Calculated properties

- La2Cu4InSn3 (space group P-4m2): r2SCAN Sn 5p PDOS per atom integrated over occupied states 3.1, occupied Sn 5p band center relative to the Fermi level -2.73 eV